According to DFT-HSE06, Ga₃AlSb₄ [Amm2] ([001] axis strained uniaxially by -1.2%) has a lowest optical phonon at the zone centre (negative if imaginary) of 46.24 cm⁻¹.
At the r2SCAN+U level, Ca₈Mn₅Ti₃O₂₄ [P4/mmm] shows a formation energy of -2.83 eV per atom.